First-principles data

PET-OMat-S (machine-learned potential) predicts that Al2Ga3P5 [I-4m2] has a unit cell volume (20 atoms) of 417.4 Å³.
rigid-ion Morse (force field) gives SnGeO$_{4}$ [Cmmm] a unit cell volume of 127.6 Å³ and a number of formula units Z of 2.
DFT-r2SCAN predicts that MnCoTiSi2 [I-4m2] (remark: doubtful) has a unit cell volume of 134.6 Å³ and a number of atoms in the cell of 10.
PET-OMat-S+D3(BJ) (machine-learned potential) predicts that β-GaS [P63/mmc] has a unit cell volume of 171.7 Å³, a number of atoms in the cell of 8 and a volume per atom of 21.46 Å³.